DFT results

r²SCAN+rVV10 gives C6H5N3O4 in P-1, #2 a formation energy of -0.10 eV per atom. r²SCAN+rVV10 gives InGaTeSe in P3m1 a formation energy of -0.46 eV per atom.